When In₂AuZr₂ in P-4m2 is calculated with r2SCAN (remark: the magnetic order is undecided), the total spin moment is 0.23 μB/formula unit.
When Hg₄CuZr₅ in P4/n is calculated with r2SCAN, the total spin moment is 0.00 μB/formula unit.
When FeNi in P4mm is calculated with r2SCAN (remark: another spin order may be lower), the total spin moment is 3.55 μB/formula unit.
When T2-Al₂MgC₂ in P-3m1 is calculated with r2SCAN, the total spin moment is 0.00 μB/formula unit.
When ZnZrF6 in R-3 is calculated with BEEF-vdW, the total spin moment is 0.00 μB/formula unit.
We ran r2SCAN+rVV10 on TlLa6Te8 in Fm-3m and found that its total spin moment is 0.00 μB/formula unit.
We ran r2SCAN on TiGe₃ in Cmcm and found that its total spin moment is 0.00 μB/formula unit.
When VBi₂Na₃Se₆ in C2/m is calculated with r2SCAN+rVV10, the total spin moment is 2.00 μB/formula unit.